Simulation summary

## Mo(110) on PtCoO2(01−12) (delafossite structure)
r²SCAN+rVV10 results
remark: this method failed its lab check
work of separation W_sep: 3.87 J/m^2
interfacial work of adhesion (bounded above by 2γ of the metal): 3.87 J/m^2
Young's contact angle: 81 °

## cubic CaO(100)/cubic BeSe(110) interface, fit 2
r²SCAN+rVV10 results
work of separation W_sep: 0.273 J/m^2
closest atomic contact across the interface: 3.17 Å
interfacial dipole energy: -0.0864 eV